Calculated properties

2H-vanadium(IV) telluride (No. 194)
functional: rev-vdW-DF2
unit cell volume (Z = 2): 150.8 Å³

AlB4N5 (No. 44)
functional: PBEsol
unit cell volume (Z = 2): 133.7 Å³

BeMg2ZnSeTe3 (Amm2)
functional: PET-MAD-S 1.6 (machine-learned potential)
volume of the conventional unit cell (16 atoms): 444.0 Å³

Y2Ir3Zn (No. 166)
functional: N12
volume of the conventional unit cell (hexagonal axes, Z = 3): 314.4 Å³

Sn3Hg3Se5Te (No. 156)
functional: PBEsol
volume of the conventional unit cell (12 atoms): 301.5 Å³
volume per atom: 25.13 Å³

In5AlN4Sb2 (No. 25)
functional: r2SCAN
volume of the conventional unit cell: 234.9 Å³
number of formula units Z: 1

SiSbTe3 (No. 148)
functional: r²SCAN+D3(BJ)
volume of the conventional unit cell (hexagonal axes): 971.0 Å³
number of formula units Z: 6

Ba4CuAg7 (No. 42)
functional: SevenNet-0 (machine-learned potential)
conventional cell volume: 1464 Å³
number of atoms in the cell: 48

antiperovskite Mn4N (Pm-3m)
functional: r2SCAN
cell volume: 63.26 Å³
number of atoms in the cell: 5

ZnCo3Fe7GeO16 (No. 1)
functional: r²SCAN+U
unit cell volume: 296.5 Å³
number of atoms in the cell: 28

CrMoNi8 (P4/m)
functional: optB88-vdW
cell volume V (10 atoms): 112.2 Å³
volume per atom: 11.22 Å³

BeCO3 (C2221)
functional: r2SCAN
unit cell volume (Z = 4): 189.8 Å³

GaAsO3 (Pnma)
functional: r²SCAN+rVV10
volume of the unit cell: 210.0 Å³
number of atoms in the cell: 20

Hg4SSe2Te (No. 156)
functional: PBE
unit cell volume: 252.8 Å³
number of atoms in the cell: 8

LaYO4 (Cm)
functional: r2SCAN
volume of the unit cell (Z = 2): 169.7 Å³
volume per atom: 14.14 Å³

Au3Zn3Ga2 (No. 38)
functional: PBEsol
unit cell volume (16 atoms): 254.7 Å³

TaMnCoAl (No. 216)
functional: PBEsol
volume of the conventional unit cell: 202.7 Å³
number of atoms in the cell: 16

MgCdTe2 (No. 122)
functional: PET-OMAD-S (machine-learned potential)
volume of the conventional unit cell: 540.3 Å³
number of formula units Z: 4
volume per atom: 33.77 Å³

BeZn6Se7 (R3m)
functional: PBEsol
cell volume (hexagonal axes, 42 atoms): 906.5 Å³

CuBS2 (No. 33)
functional: PBE
unit cell volume: 229.4 Å³
number of formula units Z: 4

BaSrNb2O6 (No. 123)
functional: MACE-MPA-0 (machine-learned potential)
unit cell volume: 139.3 Å³
number of formula units Z: 1
volume per atom: 13.93 Å³

BaCuSeF (No. 129)
functional: SevenNet-0 (machine-learned potential)
cell volume: 168.2 Å³
number of atoms in the cell: 8
volume per atom: 21.03 Å³

shandite-type Co3Sn2S2
functional: BLYP
cell volume (hexagonal axes, 21 atoms): 359.1 Å³

CuBiTe (No. 15)
functional: HSE06
volume of the conventional unit cell: 654.1 Å³
number of formula units Z: 8